DFT results

Within hybrid DFT (HSE06), a Br dopant on a S site in monoclinic ZrS₃ (P2₁/m) (site 2e at 0.74 0.25 0.45) (remark: further charges may be stable) is found to have an E(1+/0) - E_VBM of 1.86 eV and an E_CBM - E(1+/0) of 0.12 eV.